First-principles data

ZrRu2Sb (P4/mmm) | PBEsol+DMFT | electronic specific-heat coefficient γ 3.936 mJ/(mol K²)
AgAlSiO4 (I-4) | r2SCAN | phonon entropy at 50 K 15.4 J/(mol K) | phonon entropy at 100 K 42.7 J/(mol K) | phonon entropy at 200 K 93.1 J/(mol K) | phonon entropy at 298 K 135.1 J/(mol K) | phonon entropy at 600 K 231.0 J/(mol K) | phonon entropy at 1000 K 312.9 J/(mol K)
Mg2PtSi (P6_3/mmc) | r2SCAN | phonon entropy at 50 K 9.6 J/(mol K) | phonon entropy at 100 K 34.0 J/(mol K) | phonon entropy at 200 K 80.0 J/(mol K) | phonon entropy at 298 K 114.0 J/(mol K) | phonon entropy at 600 K 180.0 J/(mol K) | phonon entropy at 1000 K 230.0 J/(mol K)
Sc4GaCSb (Cmcm) | r2SCAN | energy above hull (E_hull) 24 meV per atom | crystal binding energy relative to isolated atoms 5.02 eV atom⁻¹ | DOS(EF) 0.09 per eV per atom | band value of the electronic specific heat coefficient 1.54 mJ/(mol K²) | density 4.50 g cm⁻³ | formation energy per atom including spin-orbit coupling -0.857 eV atom⁻¹
MgTi3N4 (Cmmm) | r2SCAN, harmonic, at constant volume | constant-volume heat capacity at 298 K (r2SCAN, harmonic approximation) 144.0 J/(mol K)
Sc5Rh6Al (Immm) | r2SCAN | energy above hull (E_hull) 18 meV per atom | crystal binding energy relative to isolated atoms 5.78 eV atom⁻¹ | DOS(EF) 0.21 per eV per atom | band value of the electronic specific heat coefficient 6.0 mJ/(mol K²) | density 7.54 g cm⁻³
ZrFe2Al5 (Cmme) | r2SCAN | energy above hull (E_hull) 67 meV per atom | crystal binding energy relative to isolated atoms 4.48 eV atom⁻¹ | DOS(EF) 0.50 per eV per atom | band value of the electronic specific heat coefficient 9.36 mJ/(mol K²) | density 4.70 g cm⁻³
Dy2Al3Ge4 (Cmce) | r2SCAN | energy above hull (E_hull) 55 meV per atom | DOS(EF) 0.23 per eV per atom | band value of the electronic specific heat coefficient 4.86 mJ/(mol K²) | density 6.73 g cm⁻³